Simulation summary

| formula | space group | case | method | remark | result |
|---|---|---|---|---|---|
| Ca1 Cu6 Sn2 | P4/mmm | - | r²SCAN | - | unscreened Drude ħω_p 5.61 eV; lowest bare plasma energy over all polarisations 5.25 eV; energy of the lowest-lying plasmon 13.07 eV; plasmonic FOM (−Re ε/Im ε) at 633 nm 0.55; total solar absorptance of an opaque surface 34 %; visible light transmittance of a 10 nm film 29 % |
| pyrite-type SiO₂ | - | under 3 GPa | PBE0 | - | lowest zone-centre optic mode frequency (negative when imaginary) 346.6 cm^-1 |
| interface between Ti₅Sn₃ and SiGe (001) | - | - | r²SCAN | - | γ_int -0.01 J/m2 |
| H1 Na1 O1 | Pbcm | - | HSE06 | - | theoretical minimum vertical gap between the valence and conduction bands 5.38 eV; theoretical E_gap with SO coupling 5.38 eV |
| monoclinic Rb₂KYF₆ | - | valence-band holes | r2SCAN + SOC | The holes are so heavy that they may hop rather than move in bands, which the calculation assumes | absolute Seebeck coefficient S(T = 300 K) at doping level N = 1e+18 cm⁻³ 842 uV/K; absolute Seebeck coefficient S(T = 300 K) at doping level N = 1e+19 cm⁻³ 643 uV/K; absolute Seebeck coefficient S(T = 300 K) at doping level N = 1e+20 cm⁻³ 445 uV/K; absolute Seebeck coefficient S(T = 300 K) at doping level N = 1e+21 cm⁻³ 247 uV/K |
| N1 Ra1 | C2/m | - | r2SCAN+rVV10 | - | magnetization M 0.00 μ_B/atom |
| C₂₂H₈F₈ | P1̄ | missing hydrogen atom, Wyckoff position 2i (0.52, 0.44, 0.86), at the chemical potential limit that most favours the defect | r2SCAN+rVV10 with HSE06 band edges | - | E_form (EF at midgap) 1.81 eV |
| amorphous (HfO₂)₀.₆₄₈(Al₂O₃)₀.₀₉₉(ZrO₂)₀.₁₉₈(TiO₂)₀.₀₅₅ | - | - | r2SCAN+rVV10 | a learned potential made the glass | specific heat capacity in the harmonic approximation at 100 K 0.132 J g⁻¹ K⁻¹; specific heat capacity in the harmonic approximation at 150 K 0.202 J g⁻¹ K⁻¹; specific heat capacity in the harmonic approximation at 200 K 0.260 J g⁻¹ K⁻¹; specific heat capacity in the harmonic approximation at 250 K 0.304 J g⁻¹ K⁻¹; specific heat capacity in the harmonic approximation at 300 K 0.336 J g⁻¹ K⁻¹; specific heat capacity in the harmonic approximation at 400 K 0.378 J g⁻¹ K⁻¹ |